We ran PBEsol on hexagonal lanthanum sesquioxide [P3̄m1] and found that its energy of formation is -3.5 eV/atom. In experiments on it, the formation enthalpy is -430.5 kcal/mol (298 K).
We ran LDA on Al₄SbAs₃ [P4̄3m] and found that its energy of formation is -0.4 eV/atom.
When barium diazide [P6₃/m] is calculated with PBEsol, the energy of formation is -0.2 eV/atom. Experimentally, BaN6 (monoclinic, P21/m) has a formation enthalpy of -22.3 kJ/mol (298 K).
When Ag₂CdHgAs₂S₆ [P1] is calculated with r2SCAN+D3(BJ) (remark: doubtful: it includes the strain energy of another functional's geometry), the energy of formation is -0.3 eV/atom.